First-principles data

Sc2Sr [#139], start: r²SCAN | G₀W₀@r²SCAN | hot-electron lifetime at 2 eV (G0W0) 2.36 fs | mean free path for inelastic scattering of 2 eV electrons at the G0W0 level 0.4 nm | quasihole lifetime at 2 eV from one-shot GW 1.4 fs | G0W0 hole inelastic mean free path at 2 eV 0.7 nm | mean free path for inelastic scattering of 5 eV electrons at the G0W0 level 0.2 nm
Zr4YN5 [#87], start: r²SCAN | G₀W₀@r²SCAN | hot-electron lifetime at 2 eV (G0W0) 6.3 fs | mean free path for inelastic scattering of 2 eV electrons at the G0W0 level 4.08 nm | quasihole lifetime at 2 eV from one-shot GW 5.9 fs | G0W0 hole inelastic mean free path at 2 eV 4.8 nm | mean free path for inelastic scattering of 5 eV electrons at the G0W0 level 0.8 nm
HgBS [#164] | G₀W₀@r²SCAN | hot-electron lifetime at 2 eV (G0W0) 30.9 fs | mean free path for inelastic scattering of 2 eV electrons at the G0W0 level 21.5 nm | mean free path for inelastic scattering of 5 eV electrons at the G0W0 level 3.7 nm | quasihole lifetime at 2 eV from one-shot GW 14.8 fs | G0W0 hole inelastic mean free path at 2 eV 13.9 nm
LiAcBi [P-6m2] | G₀W₀@r²SCAN | hot-electron lifetime at 2 eV (G0W0) 8.8 fs | mean free path for inelastic scattering of 2 eV electrons at the G0W0 level 4.7 nm | mean free path for inelastic scattering of 5 eV electrons at the G0W0 level 0.8 nm | quasihole lifetime at 2 eV from one-shot GW 14.5 fs | G0W0 hole inelastic mean free path at 2 eV 4.2 nm
Hg3Au [#221] | G₀W₀@r²SCAN | hot-electron lifetime at 2 eV (G0W0) 12.1 fs | mean free path for inelastic scattering of 2 eV electrons at the G0W0 level 17.7 nm | mean free path for inelastic scattering of 5 eV electrons at the G0W0 level 4.2 nm | quasihole lifetime at 2 eV from one-shot GW 8.2 fs | G0W0 hole inelastic mean free path at 2 eV 6.7 nm
PtAl4 [Cmmm] | G₀W₀@r²SCAN | hot-electron lifetime at 2 eV (G0W0) 11.4 fs | mean free path for inelastic scattering of 2 eV electrons at the G0W0 level 10.5 nm | mean free path for inelastic scattering of 5 eV electrons at the G0W0 level 2.6 nm | quasihole lifetime at 2 eV from one-shot GW 9.3 fs | G0W0 hole inelastic mean free path at 2 eV 8.1 nm
Zn3Ni4Ti [#51] | G₀W₀@r²SCAN | hot-electron lifetime at 2 eV (G0W0) 4.9 fs | mean free path for inelastic scattering of 2 eV electrons at the G0W0 level 1.4 nm | mean free path for inelastic scattering of 5 eV electrons at the G0W0 level 1.1 nm | quasihole lifetime at 2 eV from one-shot GW 4.3 fs | G0W0 hole inelastic mean free path at 2 eV 0.4 nm
Pd2InSn [Fm-3m] | G₀W₀@r²SCAN | hot-electron lifetime at 2 eV (G0W0) 13.0 fs | mean free path for inelastic scattering of 2 eV electrons at the G0W0 level 14.0 nm | mean free path for inelastic scattering of 5 eV electrons at the G0W0 level 3.7 nm | quasihole lifetime at 2 eV from one-shot GW 13.7 fs | G0W0 hole inelastic mean free path at 2 eV 6.4 nm